1. LaPdPt₄ (P6̄m2): r2SCAN+SOC unit-cell volume 111.2 Å³, number of atoms in the cell 6
2. Ca₂GeO₆Si (Fm3̄m): rigid-ion Morse (force field) unit cell volume 403.2 Å³, number of formula units Z 4
3. Ru2Ir2CuAl3 (R-3m): PBEsol unit cell volume (hexagonal axes) 313.9 Å³, number of atoms in the cell 24, volume per atom 13.08 Å³
4. Al₂As₃Ga (Imm2): MACE-MPA-0 (machine-learned potential) volume of the conventional unit cell 281.8 Å³, number of formula units Z 2